Calculated properties

We ran HSE06 on a substitutional As impurity at the S site (As_S) in ordered CdS0.25Se0.75 (#25) (1 out of 4) (remark: doubtful: it includes the strain energy of another functional's geometry) and found that its substitutional energy is 2.56 eV.
When Fr3CeF6 (C2/m) is calculated with r2SCAN+U, the conduction-band effective mass is 0.44 mₑ.
When KCoCl3 (10-10) (#194) (film 5.9 angstroms in thickness) is calculated with r2SCAN (remark: doubtful: the reference from which the result counts may be unsound), the surface energy σ is 0.09 J/m^2.
When RbDy(SO4)2 (#52) is calculated with r2SCAN, the maximum phonon frequency is 1225 cm^-1, the highest longitudinal-optic mode frequency at the Brillouin zone centre is 1225 cm^-1, the average phonon frequency ⟨ω⟩ is 477 cm^-1, the θD (from mean phonon frequency) is 915 K, the largest gap in the phonon spectrum is 322 cm^-1 and the zero-point energy correction is 88.7 meV atom⁻¹.
When ZnMoN2 (P63mc) is calculated with r2SCANh, the mean atomic volume is 10.4 Å³/atom.
When La2CuSe (#63) is calculated with r2SCAN+rVV10, the reflectivity at 450 nm is 32 %, the reflectivity at 550 nm is 34 %, the reflectivity at 633 nm is 46 % and the reflectivity at 650 nm is 50 %.
When NiSO3·6H2O (R3) is calculated with r2SCAN+U+rVV10, the electron occupation of the 2p subshell per oxygen atom is 5.0 and the centroid of the occupied O 2p PDOS (E_VBM = 0) is -4.10 eV.
When Sc3Cu4Zn2 (#12) is calculated with r2SCAN, the electron occupation of the 3d subshell per scandium atom is 2.0, the normalized first moment of the occupied Sc 3d projected density of states about EF is -1.86 eV, the electron occupation of the 3d subshell per copper atom is 9.7, the normalized first moment of the occupied Cu 3d projected density of states about EF is -3.25 eV, the electron occupation of the 3d subshell per zinc atom is 9.9 and the normalized first moment of the occupied Zn 3d projected density of states about EF is -7.30 eV.
When InCrF4 (#15) is calculated with r2SCAN+U, the energy above the convex hull is 0.0 meV atom⁻¹ and the ρ is 4.70 g cm⁻³.
We ran r2SCAN on W3NiRh4 (#139) and found that its ε2 at 0.5 eV excluding the intraband (Drude) term is 82, its ε2 at 0.75 eV excluding the intraband (Drude) term is 52, its ε2 at 1 eV excluding the intraband (Drude) term is 53, its ε2 at 1.25 eV excluding the intraband (Drude) term is 52, its ε2 at 1.5 eV excluding the intraband (Drude) term is 41 and its ε2 at 2 eV excluding the intraband (Drude) term is 41.
We ran HSE06 on ZnSnAs2(110)/cubic CdSe(110) (remark: not checked against measurements) and found that its valence band discontinuity ΔEv (positive if higher in ZnSnAs2) is 0.91 eV and its conduction band discontinuity ΔEc (positive if higher in ZnSnAs2) is 0.18 eV.
When SrInGa (C2/m) is calculated with r2SCAN, the bulk elastic modulus is 43 GPa.
When Pd7InP2Te2 (#139) is calculated with r2SCAN, the shear elastic modulus is 42.8 GPa, the Young's modulus (Y) is 115 GPa, the Poisson's ratio σ is 0.34, the ρ is 8.79 g cm⁻³, the hydrostatic bulk modulus is 121 GPa and the universal anisotropy factor AU is 1.1.
We ran PBEsol on KScO2 (#194) (remark: doubtful: two programs disagree under PBEsol) and found that its birefringence n∥ − n⊥ relative to the optic axis is -0.177.
We ran HSE06 on YPt2Ge (#62) (remark: doubtful: it includes the strain energy of another functional's geometry) and found that its formation energy from the elements is -1.22 eV atom⁻¹.
We ran r2SCAN on Mo2Rh2Pt5 (C2/m) and found that its bulk elastic modulus is 286 GPa.
When Ba3AsP2 (#189) is calculated with DD-r2SCANH with spin-orbit coupling, the computed Eg is 1.48 eV.
When GaTiSe3 (Pnma) is calculated with r2SCAN+rVV10, the electric field gradient (EFG) Vzz at gallium nuclei is 4.03 ×10²¹ V/m², the Ga quadrupolar asymmetry parameter ηQ is 0.31, the modulus of the gallium nuclear quadrupole coupling e²Qq/h is 16.7 MHz, the maximum gallium nuclear quadrupole resonance (NQR) frequency is 8.46 MHz, the electric field gradient (EFG) Vzz at titanium nuclei is -3.17 ×10²¹ V/m² and the Ti quadrupolar asymmetry parameter ηQ is 0.59.
We ran r2SCAN on LaNi2Pt3 (#191) and found that its electric field gradient (EFG) Vzz at lanthanum nuclei is 8.28 ×10²¹ V/m², its La quadrupolar asymmetry parameter ηQ is 0.00, its modulus of the lanthanum nuclear quadrupole coupling e²Qq/h is 41.2 MHz, its maximum lanthanum nuclear quadrupole resonance (NQR) frequency is 8.83 MHz, its electric field gradient (EFG) Vzz at nickel nuclei is 1.56 ×10²¹ V/m² and its Ni quadrupolar asymmetry parameter ηQ is 0.00.
When BaAl2Te2Se2 (Cccm) is calculated with r2SCAN+rVV10 and r2SCAN, the Fröhlich coupling constant α for electrons is 1.30, the electron polaron binding energy is 28 meV, the m*_pol (electron) is 0.54 mₑ, the valence-band Fröhlich constant is 1.84, the Eb (hole polaron) is 40 meV and the m_pol (holes) is 1.1 mₑ.
When MgYAgCu (#216) is calculated with PBEsol, the mean atomic volume is 19.2 Å³/atom.
When Sc6Fe2Cu (Immm) is calculated with r2SCAN + spin-orbit coupling, the μ₀M_spin is 0.09 T.
When GaSb(110)/CdZnTe2(100) [zincblende (110)], fit 2 is calculated with r2SCAN+rVV10 with HSE06 band edges (remark: not checked against measurements), the valence band discontinuity ΔEv (positive if higher in GaSb) is 0.74 eV and the conduction band discontinuity ΔEc (positive if higher in GaSb) is -0.18 eV.
We ran r2SCAN+rVV10 on the MgMoO4(010)/Al2TiO5(010) interface and found that its work of separation is 0.80 J/m^2, its minimum distance across the interface d_min is 1.95 Å and its interface dipole potential step ΔV is -0.65 eV.